We ran r2SCAN on RbGeH3 (R3m) and found that its volume of the unit cell (hexagonal axes) is 315.5 Å³ and its number of formula units Z is 3.
We ran LDA on cubic Ta2WRu (Fm-3m, no. 225) and found that its volume of the conventional unit cell (Z = 4) is 250.2 Å³.
When monoclinic Li2CoTcO4 (C2, no. 5) is calculated with r²SCAN+U, the conventional cell volume (32 atoms) is 297.0 Å³.
We ran PBEsol on rhombohedral Zr2Ru3Ni (R-3m, no. 166) and found that its cell volume V (hexagonal axes, Z = 3) is 277.3 Å³.
We ran PET-OMat-S (machine-learned potential) on antiperovskite tetracobalt nitride and found that its unit cell volume (Z = 1) is 51.43 Å³ and its volume per atom is 10.29 Å³.
When CoIr5Si3 (I-4m2) is calculated with PBEsol, the volume of the unit cell (Z = 2) is 255.7 Å³ and the volume per atom is 14.20 Å³.
When trigonal AgInSn (P3m1, no. 156) is calculated with PET-OMat-S (machine-learned potential) (remark: doubtful: it relaxed to a cell whose proportions differ from the given one's by over 8%), the cell volume (Z = 1) is 72.27 Å³.
When monoclinic CdAu2Ag6Zn3 (C2/m, no. 12) is calculated with HSE12s, the unit cell volume (24 atoms) is 414.3 Å³.